Computed values

Compound & Space group & System & Theory & Remark & Result \\
\hline
platinum monosulfide & P42/mmc, No. 131 & -0.75% [001] uniaxial strain & DFT (PBEsol) & - & Voigt–Reuss–Hill shear modulus 33.10 GPa; E_Hill 92.58 GPa; c11 215.9 GPa; c12 67.02 GPa; c13 142.4 GPa \\
shandite (Pb2Ni3S2) & - & - & DFT (PBEsol) & without LO-TO splitting & top zone-centre optical mode 387 1/cm \\
GeSiO4 & Cmmm & +4.5% shear strain between [010] and [100] & HSE06@PBE & - & calculated bandgap energy 4.67 eV \\
3C-SiC & F-43m & -3.6% biaxial strain in the (001) plane, other dimensions held & MEAM (force field) & - & strain energy 49.03 meV/atom; mean in-plane stress (negative in compression) -22.66 GPa \\